## tetragonal La5GeSe4 (I4/m)
r2SCAN+rVV10 results
modulus of rigidity (G): 39.0 GPa
E: 99.0 GPa
Poisson's ratio: 0.27
ρ: 6.27 g/cm³
bulk modulus B: 71.8 GPa
A_U: 2.0

## orthorhombic YSiF7 (Pmmn)
r2SCAN+rVV10 results
net magnetic moment μ: 0.00 μ_B/atom

## Mg2CuAuAs2 (Pm)
r²SCAN results
electron occupation of the 3d subshell per copper atom: 9.8
centre of gravity of the occupied Cu 3d states with respect to the Fermi energy: -4.11 eV
electron occupation of the 5d subshell per gold atom: 9.6
centre of gravity of the occupied Au 5d states with respect to the Fermi energy: -6.00 eV
electron occupation of the 4s subshell per arsenic atom: 1.8
centre of gravity of the occupied As 4s states with respect to the Fermi energy: -11.82 eV

## monoclinic Tl2Po5 (C2/m)
r2SCAN+rVV10 results
D(E_F): 0.40 per eV per atom

## rhombohedral Sc-Ru-Ga compound Sc2Ru3Ga (R-3m)
r2SCAN+SOC results
spin magnetization: 0.22 T

## orthorhombic barium zinc tin sulfide BaZnSnS4 (Fdd2), vacant Ba site, site 8a at 0 0 0.5
r2SCAN+rVV10 with HSE06 band edges results
remark: further charges may be stable
(0/2-) transition level above the valence band: 1.14 eV
(0/2-) transition level below the conduction band: 2.27 eV

## cubic Y-Sc-Ru-Pt compound YScRuPt (F-43m)
r²SCAN results
heat of formation: -0.87 eV atom⁻¹

## tin arsenide SnAs, (10-10) surface slab, about 10 Å thick, with Au for the outermost As
PBEsol results
remark: doubtful
electronic density of states near the Fermi level (within about 0.2 eV): 0.288 states/eV per atom

## monoclinic AlGa3P3As (Pm)
PET-OMAD-S (machine-learned potential) results
V/N: 20.8 A^3/atom

## ScCoSn (Pnma)
r²SCAN results
ρ: 6.65 g/cm³
formation energy ΔE_cp relative to the most competing phases: 22 meV atom⁻¹
cohesive energy per atom: 4.46 eV atom⁻¹
DOS(E_F): 0.32 per eV per atom

## tetragonal Ta2CN (P4/mmm)
r²SCAN results
signed spin polarisation of the current (majority +, minority −): 0.00 %
smallest principal value of the plasma frequency tensor: 9.22 eV
ω_p (maximum over directions): 9.47 eV
ρλ product: 5.7 10⁻¹⁶ Ω m²
resistivity–mean free path product along the most favorable axis: 5.7 10⁻¹⁶ Ω m²
ρλ along the worst axis: 5.7 10⁻¹⁶ Ω m²

## hexagonal zirconium iron germanide Zr2Fe3Ge (P63/mmc)
r2SCAN+DMFT at 600 K with a fixed double counting results
percentage of magnetic-ion-derived states at the poorer edge of the DMFT gap E_g, reported as 0 if E_g is zero or set by a wide band: 0.00 %